Calculated properties

melt-quenched amorphous germanium-arsenic-selenium (37 at.% Ge, 23 at.% As and 40 at.% Se) by r2SCAN+rVV10 (remark: a learned potential made the glass) => vibrational entropy at 300 K 4.64 k_B per atom, zero-point vibrational energy (ZPVE) 28.1 meV atom⁻¹
melt-quenched amorphous In₂₂.₃Hf₉.₄Zn₄.₇Ga₂.₇O₆₀.₉ by r2SCAN+rVV10 (remark: a learned potential made the glass) => vibrational entropy at 300 K 2.66 k_B per atom, zero-point vibrational energy (ZPVE) 61.8 meV atom⁻¹
amorphous Ag11Se60S29 by r2SCAN+rVV10 (remark: a learned potential made the glass) => vibrational entropy at 300 K 5.00 k_B per atom, zero-point vibrational energy (ZPVE) 28.1 meV atom⁻¹
melt-quenched amorphous ITZO (Zn:In:Sn = 46:35:19) by r2SCAN+rVV10 (remark: a learned potential made the glass) => vibrational entropy at 300 K 2.68 k_B per atom, zero-point vibrational energy (ZPVE) 60.7 meV atom⁻¹
amorphous Sb24Ge8S68 by r2SCAN+rVV10 (remark: a learned potential made the glass) => vibrational entropy at 300 K 4.16 k_B per atom, zero-point vibrational energy (ZPVE) 36.6 meV atom⁻¹
melt-quenched amorphous Si₂₂.₈Ba₁₀.₈Mg₅O₆₁.₄ by r2SCAN+rVV10 (remark: a learned potential made the glass) => vibrational entropy at 300 K 2.25 k_B per atom, zero-point vibrational energy (ZPVE) 86.7 meV atom⁻¹
melt-quenched amorphous IGTO (Sn:In:Ga = 69:19:12) by r2SCAN+rVV10 (remark: a learned potential made the glass) => vibrational entropy at 300 K 2.41 k_B per atom, zero-point vibrational energy (ZPVE) 67.8 meV atom⁻¹
amorphous Zn55In24Ga21 oxide by r2SCAN+rVV10 (remark: a learned potential made the glass) => vibrational entropy at 300 K 2.72 k_B per atom, zero-point vibrational energy (ZPVE) 61.0 meV atom⁻¹